Computed values

| Formula | Symmetry | Method | Result |
|---|---|---|---|
| YHIBr | R3m, #160 | r²SCAN+rVV10 | average Bader volume of Y 14.3 Å³; average Bader volume of H 8.1 Å³; average Bader volume of I 40.3 Å³; average Bader volume of Br 34.5 Å³ |
| Cs3Sc2Br9 | P63/mmc, #194 | r²SCAN+rVV10 | average Bader volume of Cs 38.1 Å³; average Bader volume of Sc 10.3 Å³; average Bader volume of Br 38.0 Å³ |
| Sr4AlSb4 | P42/nmc | r²SCAN+rVV10 | average Bader volume of Sr 21.6 Å³; average Bader volume of Al 9.9 Å³; average Bader volume of Sb 54.1 Å³ |
| Ga2Te2Se | Cc, #9 | r²SCAN+rVV10 | average Bader volume of Ga 16.9 Å³; average Bader volume of Te 40.3 Å³; average Bader volume of Se 32.4 Å³ |
| Ca4PI5 | C2/m, #12 | r²SCAN+rVV10 | average Bader volume of Ca 14.5 Å³; average Bader volume of P 40.8 Å³; average Bader volume of I 50.1 Å³ |
| Sc5Ga2Al | I4/mcm | r²SCAN | average Bader volume of Sc 14.2 Å³; average Bader volume of Ga 29.5 Å³; average Bader volume of Al 39.8 Å³ |
| NbV3Cr4 | P4/mmm, #123 | r²SCAN | average Bader volume of Nb 15.9 Å³; average Bader volume of V 11.8 Å³; average Bader volume of Cr 14.1 Å³ |
| B8 AlP | - | r²SCAN | average Bader volume of Al 5.4 Å³; average Bader volume of P 26.6 Å³ |